- hexagonal Gd3MnGaS7 (space group P6_3): DFT-r2SCAN distance to the convex hull 1 meV per atom, cohesive energy 5.08 eV per atom, calculated density 5.36 g/cc